Compound & Space group & Functional & Result \\
\hline
Sb3Al2P3As2 & Imm2 & DFT (r2SCAN) & conventional cell volume (20 atoms) 521.9 Å³; volume per atom 26.09 Å³ \\
ordered In0.5Sc0.5N & P4/mmm, tetragonal & PET-MAD-S 1.6 (machine-learned potential) & volume of the unit cell 47.92 Å³; number of atoms in the cell 4; volume per atom 11.98 Å³ \\